First-principles data

Calculations on the (101) face of PtSO4 (platinum(II) sulfate) (space group P4_2/m) (on: cation) with r²SCAN yield an adsorption energy of CO on a metal or metalloid ion of -3.16 eV, an adsorption energy of H2O on a metal or metalloid ion of -2.06 eV and an adsorption energy of CO on a metal or metalloid ion less that of H2O of -1.10 eV.
Calculations on CaMg2Zn2In2 (space group R-3m) with r²SCAN yield an electrons per atom (filled shells, Zn 3d) of 10, a band centre from the Fermi level (filled shells, Zn 3d) of -7.62 eV, an electrons per atom (filled shells, In 5s) of 1.6, a band centre from the Fermi level (filled shells, In 5s) of -6.06 eV, an electrons per atom (filled shells, In 5p) of 3.9 and a band centre from the Fermi level (filled shells, In 5p) of -2.29 eV.
With HSE06, we obtain for a complex of Zn incorporated on the Ga sublattice and an O vacancy defect in β-gallium oxide (space group C2/m) a net spin moment (charge +1) of 0 μB and a net spin moment (charge -1) of 0 μB.
Calculations on ScIr2NiB (space group P4/mmm) with MGGAC (remark: doubtful: the average over energy may be far from the value at the Fermi level itself, and can even change the other way) yield a density of states within about 0.4 eV of the Fermi level of 0.272 states/eV per atom.